Simulation summary

Compound, Theory, Remark, Calculated slab E_g [eV]
a-SiO2/largely crystalline HfO2 stack with a dipole layer of 75% Ti/25% Nb oxide, r2SCAN with HSE06's opening, a learned potential made the glass, 4.233